1. Zn₃O(SO₄)₂ (P2₁/m, no. 11), hole carriers: HSE06+SOC Seebeck coefficient at 300 K (doping 1e+18 per cm³) 620 μV/K, Seebeck coefficient at 300 K (doping 1e+19 per cm³) 422 μV/K, Seebeck coefficient at 300 K (doping 1e+20 per cm³) 231 μV/K, Seebeck coefficient at 300 K (doping 1e+21 per cm³) 72 μV/K
2. SrNbVO₆ (P3, no. 143), hole carriers: HSE06+SOC Seebeck coefficient at 300 K (doping 1e+18 per cm³) 790 μV/K, Seebeck coefficient at 300 K (doping 1e+19 per cm³) 592 μV/K, Seebeck coefficient at 300 K (doping 1e+20 per cm³) 395 μV/K, Seebeck coefficient at 300 K (doping 1e+21 per cm³) 205 μV/K
3. BiScS₃ (P2₁/m, no. 11), electron carriers: HSE06+SOC Seebeck coefficient at 300 K (doping 1e+18 per cm³) -520 μV/K, Seebeck coefficient at 300 K (doping 1e+19 per cm³) -324 μV/K, Seebeck coefficient at 300 K (doping 1e+20 per cm³) -144 μV/K, Seebeck coefficient at 300 K (doping 1e+21 per cm³) -20 μV/K
4. BaB12H12 (P31c), holes: r²SCAN+SOC (remark: The holes are so heavy that they may hop rather than move in bands, which the calculation assumes) Seebeck coefficient at 300 K (doping 1e+18 per cm³) 800 μV/K, Seebeck coefficient at 300 K (doping 1e+19 per cm³) 602 μV/K, Seebeck coefficient at 300 K (doping 1e+20 per cm³) 403 μV/K, Seebeck coefficient at 300 K (doping 1e+21 per cm³) 204 μV/K
5. Ba₃Ga₂O₆ (I4/mmm, no. 139), hole carriers: r²SCAN+SOC Seebeck coefficient at 300 K (doping 1e+18 per cm³) 594 μV/K, Seebeck coefficient at 300 K (doping 1e+19 per cm³) 396 μV/K, Seebeck coefficient at 300 K (doping 1e+20 per cm³) 209 μV/K, Seebeck coefficient at 300 K (doping 1e+21 per cm³) 73 μV/K
6. Tl3SbS3 (R3m), electrons: r²SCAN+SOC Seebeck coefficient at 300 K (doping 1e+18 per cm³) -475 μV/K, Seebeck coefficient at 300 K (doping 1e+19 per cm³) -280 μV/K, Seebeck coefficient at 300 K (doping 1e+20 per cm³) -115 μV/K, Seebeck coefficient at 300 K (doping 1e+21 per cm³) -36 μV/K
7. La₃WN₅ (I4/mcm, no. 140), electron carriers: HSE06+SOC Seebeck coefficient at 300 K (doping 1e+18 per cm³) -632 μV/K, Seebeck coefficient at 300 K (doping 1e+19 per cm³) -435 μV/K, Seebeck coefficient at 300 K (doping 1e+20 per cm³) -246 μV/K, Seebeck coefficient at 300 K (doping 1e+21 per cm³) -91 μV/K
8. CsHS₂O₆F₂ (C2/c, no. 15), electron carriers: r²SCAN+SOC Seebeck coefficient at 300 K (doping 1e+18 per cm³) -422 μV/K, Seebeck coefficient at 300 K (doping 1e+19 per cm³) -230 μV/K, Seebeck coefficient at 300 K (doping 1e+20 per cm³) -77 μV/K
9. Lu₄Zr₃O₁₂ (P1̄, no. 2), electron carriers: HSE06+SOC Seebeck coefficient at 300 K (doping 1e+18 per cm³) -587 μV/K, Seebeck coefficient at 300 K (doping 1e+19 per cm³) -390 μV/K, Seebeck coefficient at 300 K (doping 1e+20 per cm³) -202 μV/K, Seebeck coefficient at 300 K (doping 1e+21 per cm³) -70 μV/K
10. NH₄AgMoS₄ (I4̄, no. 82), hole carriers: r²SCAN+SOC (remark: The undoped crystal's own electrons and holes change the coefficient by 10 μV/K or more up to 10¹⁸ per cm³ at 900 K, and the second set's often at heavier doping and lower temperature too. Those values hang on the gap, and on giving electrons and holes the same relaxation time. r2SCAN usually makes a gap too narrow. HSE06 gives these bands a gap of 2.02 eV) Seebeck coefficient at 300 K (doping 1e+18 per cm³) 722 μV/K, Seebeck coefficient at 300 K (doping 1e+19 per cm³) 524 μV/K, Seebeck coefficient at 300 K (doping 1e+20 per cm³) 325 μV/K, Seebeck coefficient at 300 K (doping 1e+21 per cm³) 126 μV/K
11. La₃CuGeS₇ (P6₃, no. 173), hole carriers: r²SCAN+SOC Seebeck coefficient at 300 K (doping 1e+18 per cm³) 626 μV/K, Seebeck coefficient at 300 K (doping 1e+19 per cm³) 428 μV/K, Seebeck coefficient at 300 K (doping 1e+20 per cm³) 236 μV/K, Seebeck coefficient at 300 K (doping 1e+21 per cm³) 70 μV/K
12. NdCdGa (P6̄2m, no. 189), hole carriers: r²SCAN+SOC (remark: The undoped crystal's own electrons and holes change the coefficient by 10 μV/K or more up to 10²⁰ per cm³ at 300 K, up to 10²¹ at 600 K and up to 10²¹ at 900 K, and the second set's often at heavier doping and lower temperature too. Those values, of which some even have their sign reversed, hang on the overlap, and on giving electrons and holes the same relaxation time. r2SCAN can close a real gap. In the DFT code and without spin-orbit coupling, HSE06 gives these bands no gap) Seebeck coefficient at 300 K (doping 1e+18 per cm³) -22 μV/K, Seebeck coefficient at 300 K (doping 1e+19 per cm³) -22 μV/K, Seebeck coefficient at 300 K (doping 1e+20 per cm³) -23 μV/K, Seebeck coefficient at 300 K (doping 1e+21 per cm³) 34 μV/K
13. In₂SeS₂ (P3̄m1, no. 164), electron carriers: r²SCAN+SOC (remark: The undoped crystal's own electrons and holes change the coefficient by 10 μV/K or more up to 10¹⁸ per cm³ at 600 K and up to 10¹⁹ at 900 K, and the second set's often at heavier doping and lower temperature too. Those values hang on the gap, and on giving electrons and holes the same relaxation time. r2SCAN usually makes a gap too narrow. HSE06 gives these bands a gap of 1.02 eV) Seebeck coefficient at 300 K (doping 1e+18 per cm³) -430 μV/K, Seebeck coefficient at 300 K (doping 1e+19 per cm³) -237 μV/K, Seebeck coefficient at 300 K (doping 1e+20 per cm³) -83 μV/K, Seebeck coefficient at 300 K (doping 1e+21 per cm³) -23 μV/K
14. SbS (P-3m1), electrons: r²SCAN+SOC (remark: The undoped crystal's own electrons and holes change the coefficient by 10 μV/K or more up to 10¹⁹ per cm³ at 300 K, up to 10²⁰ at 600 K and up to 10²⁰ at 900 K, and the second set's often at heavier doping and lower temperature too. Those values hang on the gap, and on giving electrons and holes the same relaxation time. r2SCAN usually makes a gap too narrow. HSE06 gives these bands a gap of 0.05 eV) Seebeck coefficient at 300 K (doping 1e+18 per cm³) -57 μV/K, Seebeck coefficient at 300 K (doping 1e+19 per cm³) -65 μV/K, Seebeck coefficient at 300 K (doping 1e+20 per cm³) -26 μV/K, Seebeck coefficient at 300 K (doping 1e+21 per cm³) -41 μV/K
15. C₂H₅LiS (P2₁/c, no. 14), electron carriers: r²SCAN+SOC Seebeck coefficient at 300 K (doping 1e+18 per cm³) -488 μV/K, Seebeck coefficient at 300 K (doping 1e+19 per cm³) -292 μV/K, Seebeck coefficient at 300 K (doping 1e+20 per cm³) -120 μV/K, Seebeck coefficient at 300 K (doping 1e+21 per cm³) -27 μV/K
16. GaAlP₂S₈ (P222, no. 16), hole carriers: r²SCAN+SOC Seebeck coefficient at 300 K (doping 1e+18 per cm³) 586 μV/K, Seebeck coefficient at 300 K (doping 1e+19 per cm³) 389 μV/K, Seebeck coefficient at 300 K (doping 1e+20 per cm³) 203 μV/K, Seebeck coefficient at 300 K (doping 1e+21 per cm³) 69 μV/K